DFT results

[r2SCAN, with independent particles] lanthanum iridium silicide (LaIrSi₃) (I4mm): film's extinction coefficient k at 193 nm = 2.22, film's refractive index n at 193 nm = 1.76, thickness for an optical density of 3 at 193 nm = 48 nm